According to vdW-DF2, Al6Co2RhCu3 in Cmmm (remark: doubtful; another spin order may be lower) has a total magnetic moment of 0.95 μB per formula unit.

According to r²SCAN+rVV10, AuPd2Ba6 in C2/m has a total spin moment of 0.59 μB/formula unit.

According to r2SCAN, In2Sc3Cu5O10 in C2/m has a magnetic moment of 0.00 μB per formula unit.

According to WC, NiPdBa2Sb2 in P-6m2 has a net moment per formula unit of 0.00 μB.

At the HSE06 level, CuNi4Pt3 in I4/mmm (remark: another spin order may be lower) shows a net moment per formula unit of 4.18 μB.

According to r2SCAN, Cu3Ca2 in Cmcm has a net moment per formula unit of 0.00 μB.

At the r2SCAN level, MnPd6As in P4/mmm shows a total magnetic moment per formula unit of 5.09 μB.

According to r²SCANh, Hf11MoN16 in P-4 has a net moment per formula unit of 0.00 μB.

At the r2SCAN level, Nb7PaBa8K8S32 in Pm shows a magnetic moment of 0.00 μB/formula unit.

According to r2SCAN, CsPbBi in Pc has a M_tot per f.u. of 0.00 μB.

According to r²SCAN+D4, N3S5HO4 in P1 has a total magnetic moment per formula unit of 0.00 μB.

At the r2SCAN level, NaCo3Se3 in P63/m shows a net moment per formula unit of 0.00 μB.

According to PBE, RuSrO3 in Imma has a M_tot per f.u. of 1.86 μB.

At the HSE06 level, Mg2Al2FeS6 in C2/m (remark: another spin order may be lower) shows a magnetic moment per formula unit of 4.00 μB.

According to r2SCAN, PuLi5O5 in C2/m has a magnetic moment per formula unit of 0.00 μB.

At the r²SCAN+rVV10 level, BaRb4As2 in Pnma shows a magnetic moment of 0.00 μB/formula unit.